Computed values

Formula; Symmetry; Theory; Result
CaTl2SnSe4; No. 121; DFT-LDA; "volume of the conventional unit cell (Z = 2) 418.5 Å³; volume per atom 26.15 Å³"
MgZn2O3; No. 156; SevenNet-0 (machine-learned potential); "cell volume V 74.23 Å³; number of atoms in the cell 6; volume per atom 12.37 Å³"
wurtzite magnesium selenide; No. 186; r2SCAN meta-GGA; "unit cell volume 104.7 Å³; number of atoms in the cell 4"
LiAl3As2Se2; No. 115; DFT (PBEsol); "volume of the conventional unit cell 182.5 Å³; number of atoms in the cell 8"
Na2MgCoF7; No. 74; PBE+U; "unit cell volume 559.7 Å³; number of formula units Z 4"
YIrAs; I41md; r2SCAN meta-GGA; "unit cell volume 241.0 Å³; number of atoms in the cell 12"
WCr4Al; No. 216; r2SCAN meta-GGA; "conventional cell volume (Z = 4) 303.5 Å³; volume per atom 12.65 Å³"
Ta4NbW; C2/m; r2SCAN+D3(BJ); "unit cell volume (12 atoms) 208.6 Å³; volume per atom 17.38 Å³"